{"formula": "InMg₄Sn₅", "sg": "P4/mmm, tetragonal", "xc": "r²SCAN", "field gradient Vzz (In) [×10²¹ V/m²]": 2.50, "field gradient's asymmetry (In)": 0.00, "quadrupole coupling size (In) [MHz]": 46.8, "highest NQR line (In) [MHz]": 7.79}
{"formula": "monoclinic O₂Zr", "sg": "P2₁/c, monoclinic", "case": "Cl in an interstitial position", "xc": "r²SCAN with HSE06 band edges", "remark": "further charges may be stable", "unpaired electrons (charge +3)": 0.00, "unpaired electrons (charge +1)": 0.00, "unpaired electrons (charge 0)": 1, "unpaired electrons (charge -1)": 0.00}
{"formula": "AlBeSe₄Tl", "sg": "I4̄, tetragonal", "xc": "GGA-PBEsol", "formation energy [eV/atom]": -0.56}
{"formula": "cubic perovskite BaNbO₃", "xc": "vdW-DF-cx", "computed band gap [eV]": 0.00}
{"formula": "ordered AgIn₀.₅Ga₀.₅Te₂", "sg": "I4̄, tetragonal", "xc": "r²SCAN+rVV10", "volume [Å³/atom]": 31.8}
{"formula": "AuBr₂ORb₅", "sg": "Cmcm, orthorhombic", "xc": "r²SCAN+rVV10", "energy above hull [meV/atom]": 67, "cohesive energy [eV/atom]": 2.79, "density [g/cm³]": 4.29, "formation energy with spin-orbit coupling [eV/atom]": -1.245}
{"formula": "Al₃Co₂Ni₃", "sg": "Amm2, orthorhombic", "case": "external pressure of 10 GPa", "xc": "GGA-PBEsol", "net magnetic moment [μB/atom]": 0.12}
{"formula": "1T-PtSe₂", "xc": "PET-OMAD-S (machine-learned potential)", "remark": "doubtful: it includes the strain energy of another functional's geometry", "energy relative to the P21/c structure [meV/atom]": -124.9}
{"formula": "BaBiMg₂Sb", "sg": "P3m1, trigonal", "xc": "r²SCAN+rVV10", "formation energy [eV/atom]": -0.87}
{"formula": "CaLaNi₁₇", "sg": "R3m, rhombohedral", "xc": "r²SCAN", "largest atomic moment [μB]": 0.74, "magnetisation [T]": 0.47, "size of the spin polarisation at Fermi level [%]": 68, "lead of parallel spins over the best other order [meV per magnetic atom]": 46}
{"formula": "SrRuPdSn2", "sg": "P4/nmm", "xc": "r²SCAN", "plasma frequency [eV]": 4.02, "rms Fermi velocity [×10⁵ m/s]": 5.24, "resistivity times mean free path [×10⁻¹⁶ Ω m²]": 17.3, "lowest plasma frequency [eV]": 2.90, "highest plasma frequency [eV]": 4.48, "resistivity times mean free path along best axis [×10⁻¹⁶ Ω m²]": 14.2}
{"formula": "MgO₆PtTe", "sg": "P3̄1c, trigonal", "case": "at 600 kelvin", "xc": "r²SCAN", "frequency below which heat is carried in 100 nm grains (50%) [cm-1]": 106, "frequency below which heat is carried in 100 nm grains (90%) [cm-1]": 212}
{"formula": "As₃Ca₂Cu₄Pd", "sg": "P4̄m2, tetragonal", "xc": "r²SCAN", "states at the Fermi level per eV per atom of its element (Ca 3d)": 0.12, "states at the Fermi level per eV per atom of its element (Pd 4d)": 0.20, "states at the Fermi level per eV per atom of its element (Cu 3d)": 0.13, "states at the Fermi level per eV per atom of its element (As 4s)": 0.013, "states at the Fermi level per eV per atom of its element (As 4p)": 0.35}
{"formula": "LiNbO₅Si", "sg": "Pnma, orthorhombic", "xc": "r²SCAN", "shear modulus [GPa]": 62, "Young's modulus [GPa]": 157}
{"formula": "As₃Ba₃Pd₂", "sg": "Cmcm, orthorhombic", "xc": "r²SCAN+rVV10", "electrons per atom (filled shells, Ba 5p)": 6.0, "band centre from the Fermi level (filled shells, Ba 5p) [eV]": -13.29, "electrons per atom (filled shells, Pd 4d)": 9.5, "band centre from the Fermi level (filled shells, Pd 4d) [eV]": -2.63, "electrons per atom (filled shells, As 4s)": 1.7, "band centre from the Fermi level (filled shells, As 4s) [eV]": -10.27}
{"formula": "amorphous Ge–Te–Se (33 at.% Ge, 45 at.% Te and 22 at.% Se)", "xc": "r²SCAN+rVV10", "remark": "a learned potential made the glass; this method failed its lab check; its conductivities tend to be low", "Allen-Feldman thermal conductivity at 300 K [W/(m K)]": 0.136, "thermal diffusivity at 300 K [mm²/s]": 0.110}
{"formula": "ordered BaPt₃Sn₀.₅Si₀.₅", "sg": "C2/m, monoclinic", "xc": "r²SCAN", "states at the Fermi level [per eV per atom]": 0.26}
{"formula": "MgN₂Zn₂(101̄1) surface", "sg": "P3̄m1, trigonal", "case": "Zn-terminated, with N beneath", "xc": "r²SCAN", "tensile surface stress averaged over directions [N/m]": 5.9}
{"formula": "NbRu₅Si₂Zr₂", "sg": "P4/mbm, tetragonal", "xc": "r²SCAN", "permittivity at 633 nm (ε1)": 20, "permittivity at 633 nm (ε2)": 28}
{"formula": "ReS₂Se₂V", "sg": "P6̄m2, hexagonal", "xc": "rVV10", "volume [Å³/atom]": 18.7}
{"formula": "ZrCo4Ag", "sg": "F-43m", "xc": "r²SCAN", "reflectance (450 nm) [%]": 56, "reflectance (550 nm) [%]": 56, "reflectance (633 nm) [%]": 60, "reflectance (650 nm) [%]": 61}
{"formula": "VNi₃ (001) [I4/mmm]/ScNbO₄ (010) [P2/c] interface", "xc": "r²SCAN+rVV10 with HSE06 band edges", "remark": "this method failed a lab check: a barrier's change between two metals on one substrate", "electron barrier [eV]": 1.23, "hole barrier [eV]": 3.90}
{"formula": "LaPdBi", "sg": "F-43m", "case": "(210) surface", "xc": "r²SCAN", "surface energy [J/m2]": 0.96}
{"formula": "KNaSr3Ir8Si8", "sg": "I4mm", "xc": "r²SCAN+rVV10", "density [g/cm³]": 8.83, "energy above competing phases [meV/atom]": 21, "cohesive energy [eV/atom]": 5.91, "states at Fermi level [per eV per atom]": 0.29}
{"formula": "GaYO₃/4H-SiC interface", "xc": "r²SCAN", "remark": "a learned potential made the glass", "insulator density [g/cm³]": 4.96, "insulator's optical permittivity": 3.52}
{"formula": "Al₂CoCuRu", "sg": "Pmn2₁, orthorhombic", "case": "2:2 superlattice", "xc": "r²SCAN+rVV10", "remark": "doubtful: it includes the strain energy of another functional's geometry", "formation energy [eV/atom]": -0.35}
{"formula": "CCo₃Nb₃", "sg": "Fd3̄m, cubic", "xc": "r²SCAN", "log moment slope with log volume": 1.50, "hydrostatic bulk modulus [GPa]": 199}
{"formula": "CoO₅RuSr", "sg": "P2₁/c, monoclinic", "case": "temperature: 300", "xc": "Boltzmann equation in r²SCAN+U", "remark": "without scattering by spins", "mean lattice thermal conductivity in r2SCAN+U at 300 K [W/(m K)]": 4.61, "lattice thermal conductivity in its worst direction at 300 K by the Boltzmann equation in r2SCAN+U [W/(m K)]": 2.11, "ratio of the best direction's lattice thermal conductivity to the worst's at 300 K by the Boltzmann equation in r2SCAN+U": 3.06}
{"formula": "Ba₄ClHN₂", "sg": "R3̄m, rhombohedral", "xc": "r²SCAN+rVV10", "shear modulus [GPa]": 21.1, "Young's modulus [GPa]": 53.9, "Poisson ratio": 0.28, "density [g/cm³]": 5.02, "hydrostatic bulk modulus [GPa]": 40.8, "universal anisotropy index": 0.62}
{"formula": "AsLiRhY", "sg": "F4̄3m, cubic", "case": "keeping the LiYRhSb lattice", "xc": "GGA-PBEsol", "remark": "without LO-TO splitting", "highest zone-center phonon frequency [cm-1]": 302}
{"formula": "FeGe2O4", "sg": "P4122", "xc": "r²SCAN+U shifted to the HSE06 gap", "computed onset above band gap [eV]": 0.47, "onset of direct absorption at 10 per μm [eV]": 3.30, "direct absorption at 589 nm [per μm]": 0.00, "efficiency of an ideal solar cell 0.5 μm thick by direct absorption [%]": 4.4}
{"formula": "ZnO", "sg": "F-43m", "case": "O vacancy", "xc": "r²SCAN with HSE06 band edges", "remark": "further charges may be stable", "zero phonon line (hole capture at charge 0) [eV]": 1.29, "classical barrier to nonradiative capture (hole capture at charge 0) [eV]": 0.08}